Within GGA-PBEsol, disilver trioxide (Ag2O3) (Fdd2) (+3% uniaxial strain along [001], other dimensions held) is found to have a lowest Γ-point phonon frequency excluding acoustic modes (imaginary reported as negative) of 105.2 cm-1.
Within GFN1-xTB (tight binding), CTi2 (P-3m1) is found to have a lowest Γ-point phonon frequency excluding acoustic modes (imaginary reported as negative) of 206.3 cm-1.
15R-silicon carbide (R3m) (+1.6% uniaxial strain along [11-20]) was studied in non-SCC DFTB (tight binding), where its lowest Γ-point phonon frequency excluding acoustic modes (imaginary reported as negative) equals 168.5 cm-1.
Within r²SCAN, CdSrBaP2 (Cmc21) is found to have a lowest Γ-point phonon frequency excluding acoustic modes (imaginary reported as negative) of 66.44 cm-1.
Within LDA, RhNaSe2 (R-3m) is found to have a lowest Γ-point phonon frequency excluding acoustic modes (imaginary reported as negative) of 124.5 cm-1.
Within r²SCAN, Cu3AsTe4 (I-42m) (-2% uniaxial strain along [100]) (remark: metallic, and in good metals electrons carry most of the heat; the lattice part leaves out scattering by electrons, so may be too high) is found to have a lowest Γ-point phonon frequency excluding acoustic modes (imaginary reported as negative) of 56.50 cm-1, a κl,avg (300 K) of 6.259 W m-1 K-1, a lattice thermal conductivity perpendicular to the c axis at 300 K of 6.682 W m-1 K-1, a κph ∥ c at 300 K of 5.415 W m-1 K-1 and a direction-averaged lattice contribution to the thermal conductivity at 300 K with every element isotopically pure of 6.362 W m-1 K-1. As measured, unstrained Cu3AsTe4 (phase not stated) has a thermal conductivity of 5.9 W/(m K) (300 K).
Cu3Ca2 (Immm) was studied in GGA-PBEsol, where its lowest Γ-point phonon frequency excluding acoustic modes (imaginary reported as negative) equals 90.73 cm-1, its e-ph coupling constant equals 0.228 and its mean free path of electrons at 300 K equals 11.98 nm.
Lu2YBiO6 (R3) was studied in MACE-MPA-0+D3(BJ) (machine-learned potential), where its lowest Γ-point phonon frequency excluding acoustic modes (imaginary reported as negative) equals 104.3 cm-1.
Within HSE06+D3(BJ), 1T-Sc2CCl2 is found to have a lowest Γ-point phonon frequency excluding acoustic modes (imaginary reported as negative) of 133.2 cm-1.
BaSiP2O8 (C2/m) (-3% uniaxial strain along [010], other dimensions held) was studied in GGA-PBEsol, where its lowest Γ-point phonon frequency excluding acoustic modes (imaginary reported as negative) equals 76.15 cm-1, its mean high-frequency relative permittivity equals 2.923 and its directionally averaged long-wavelength refractive index equals 1.710.
Ga2AlPAs2 (I-4m2) (+2% uniaxial strain along [100]) was studied in r²SCAN, where its lowest Γ-point phonon frequency excluding acoustic modes (imaginary reported as negative) equals 88.79 cm-1, its mean high-frequency relative permittivity equals 9.716 and its directionally averaged long-wavelength refractive index equals 3.117.
Within SevenNet-l3i5 (machine-learned potential), CuAu2Pt3 (P-3m1) is found to have a lowest Γ-point phonon frequency excluding acoustic modes (imaginary reported as negative) of 22.24 cm-1.
In2GaP3 (I-4m2) (at 2 GPa) was studied in GGA-PBEsol, where its lowest Γ-point phonon frequency excluding acoustic modes (imaginary reported as negative) equals 58.95 cm-1, its κl,avg (300 K) equals 36.80 W m-1 K-1, its lattice thermal conductivity perpendicular to the c axis at 300 K equals 40.41 W m-1 K-1 and its direction-averaged lattice contribution to the thermal conductivity at 300 K with every element isotopically pure equals 37.63 W m-1 K-1.
zinc-blende Si0.5Ge0.5 (F-43m) (+2.25% uniaxial strain along [110]) was studied in Tersoff (force field), where its lowest Γ-point phonon frequency excluding acoustic modes (imaginary reported as negative) equals 429.0 cm-1.
Within GGA-PBEsol, Ba3SSe2 (P-3m1) is found to have a lowest Γ-point phonon frequency excluding acoustic modes (imaginary reported as negative) of 62.27 cm-1, a mean high-frequency relative permittivity of 5.345, a directionally averaged long-wavelength refractive index of 2.312 and an optical anisotropy Δn (ne − no) of -0.003.
Within MACE-MPA-0 (machine-learned potential), ordered Mg0.5Zn0.5Y (P4/mmm) is found to have a lowest Γ-point phonon frequency excluding acoustic modes (imaginary reported as negative) of 89.71 cm-1.
ordered GeS0.5Te1.5 (Cm) (-0.8% biaxial strain in the (001) plane) was studied in rVV10, where its lowest Γ-point phonon frequency excluding acoustic modes (imaginary reported as negative) equals 45.04 cm-1.
Within r²SCAN, Al3InPAs3 (Pmm2) is found to have a lowest Γ-point phonon frequency excluding acoustic modes (imaginary reported as negative) of 62.28 cm-1, a mean high-frequency relative permittivity of 8.702 and a directionally averaged long-wavelength refractive index of 2.950.
zinc-blende mercuric selenide (F-43m) (-1.5% uniaxial strain along [111]) was studied in PBEsol+D3(BJ), where its lowest Γ-point phonon frequency excluding acoustic modes (imaginary reported as negative) equals 137.1 cm-1.
Within HSE, Mg3CdSe3Te (R3m) is found to have a lowest Γ-point phonon frequency excluding acoustic modes (imaginary reported as negative) of 56.29 cm-1.
Cs4OCl2 (I4/mmm) was studied in GGA-PBEsol, where its lowest Γ-point phonon frequency excluding acoustic modes (imaginary reported as negative) equals -29.75 cm-1.
MnTa2 (I4/mmm) was studied in r²SCAN, where its lowest Γ-point phonon frequency excluding acoustic modes (imaginary reported as negative) equals 151.4 cm-1.
Within GGA-PBEsol, Rh3Zr2Si (R-3m) is found to have a lowest Γ-point phonon frequency excluding acoustic modes (imaginary reported as negative) of 14.48 cm-1.
Within HSE03, Ga2La4O (I4/mmm) is found to have a lowest Γ-point phonon frequency excluding acoustic modes (imaginary reported as negative) of 16.39 cm-1.